{"compound": "HfPt5Zn4", "space_group": "P4/mmm, No. 123", "method": "DFT-r2SCAN", "ε1 at 633 nm": -11, "imaginary relative permittivity (2nk) at 633 nm": 14}
{"compound": "SrCaPdAg", "space_group": "Amm2, No. 38", "method": "DFT-r2SCAN", "ε1 at 633 nm": -8.2, "imaginary relative permittivity (2nk) at 633 nm": 13}
{"compound": "Pt2GeBi3", "space_group": "Pm, No. 6", "method": "r2SCAN+rVV10", "ε1 at 633 nm": 0.19, "imaginary relative permittivity (2nk) at 633 nm": 30}
{"compound": "Ru2Rh6Pt", "space_group": "C2/m, No. 12", "method": "DFT-r2SCAN", "ε1 at 633 nm": -36, "imaginary relative permittivity (2nk) at 633 nm": 37}
{"compound": "HfZrCoRh", "space_group": "F-43m, No. 216", "method": "DFT-r2SCAN", "ε1 at 633 nm": 2.4, "imaginary relative permittivity (2nk) at 633 nm": 19}
{"compound": "SrMg10Zn2", "space_group": "Fmmm, No. 69", "method": "DFT-r2SCAN", "ε1 at 633 nm": -25, "imaginary relative permittivity (2nk) at 633 nm": 17}
{"compound": "Ni2RuIr2", "space_group": "Immm, No. 71", "method": "DFT-r2SCAN", "ε1 at 633 nm": -28, "imaginary relative permittivity (2nk) at 633 nm": 39}
{"compound": "Rh3Zn", "space_group": "C2/m, No. 12", "method": "DFT-r2SCAN", "ε1 at 633 nm": -16, "imaginary relative permittivity (2nk) at 633 nm": 29}
{"compound": "YIrSi", "space_group": "P4/nmm, No. 129", "method": "DFT-r2SCAN", "ε1 at 633 nm": 4.4, "imaginary relative permittivity (2nk) at 633 nm": 16}
{"compound": "CaMgGa4", "space_group": "Immm, No. 71", "method": "DFT-r2SCAN", "ε1 at 633 nm": 6.3, "imaginary relative permittivity (2nk) at 633 nm": 46}
{"compound": "ScZr2AlC", "space_group": "P4/mmm", "method": "DFT-r2SCAN", "ε1 at 633 nm": 18, "imaginary relative permittivity (2nk) at 633 nm": 19}
{"compound": "Sr2Ca4As3F2", "space_group": "I4/mmm, No. 139", "method": "DFT-r2SCAN", "ε1 at 633 nm": 5.5, "imaginary relative permittivity (2nk) at 633 nm": 1.9}
{"compound": "ErNiC2", "space_group": "Amm2, No. 38", "method": "DFT-r2SCAN", "ε1 at 633 nm": 8.5, "imaginary relative permittivity (2nk) at 633 nm": 16}
{"compound": "Sr2Mg3AgSn4", "space_group": "P-4m2", "method": "DFT-r2SCAN", "ε1 at 633 nm": 6.7, "imaginary relative permittivity (2nk) at 633 nm": 16}
{"compound": "ZrTa4Ir5", "space_group": "P4/mmm, No. 123", "method": "DFT-r2SCAN", "ε1 at 633 nm": 13, "imaginary relative permittivity (2nk) at 633 nm": 16}
{"compound": "YMg3Ni2", "space_group": "C2/m, No. 12", "method": "DFT-r2SCAN", "ε1 at 633 nm": -6.9, "imaginary relative permittivity (2nk) at 633 nm": 16}
{"compound": "Ti4Nb3Al", "space_group": "P4/mmm, No. 123", "method": "DFT-r2SCAN", "ε1 at 633 nm": -9.2, "imaginary relative permittivity (2nk) at 633 nm": 22}
{"compound": "Ca2Pt3AuSn4", "space_group": "P-4m2, No. 115", "method": "DFT-r2SCAN", "ε1 at 633 nm": -8.9, "imaginary relative permittivity (2nk) at 633 nm": 15}
{"compound": "CaAgGe2", "space_group": "P21/m, No. 11", "method": "DFT-r2SCAN", "ε1 at 633 nm": 6.1, "imaginary relative permittivity (2nk) at 633 nm": 13}
{"compound": "Sr2Pt4SnAs3", "space_group": "P-4m2", "method": "DFT-r2SCAN", "ε1 at 633 nm": -3.7, "imaginary relative permittivity (2nk) at 633 nm": 11}
{"compound": "Zr4NiC3", "space_group": "P63/mmc, No. 194", "method": "DFT-r2SCAN", "ε1 at 633 nm": -0.56, "imaginary relative permittivity (2nk) at 633 nm": 24}
{"compound": "Cu2AuZnAl", "space_group": "P21/m, No. 11", "method": "DFT-r2SCAN", "ε1 at 633 nm": -15, "imaginary relative permittivity (2nk) at 633 nm": 10}
{"compound": "Sr2InSn2", "space_group": "P4/mnc, No. 128", "method": "DFT-r2SCAN", "ε1 at 633 nm": -2.7, "imaginary relative permittivity (2nk) at 633 nm": 18}
{"compound": "BaPtTe", "space_group": "P-6m2, No. 187", "method": "r2SCAN+rVV10", "ε1 at 633 nm": 15, "imaginary relative permittivity (2nk) at 633 nm": 7.1}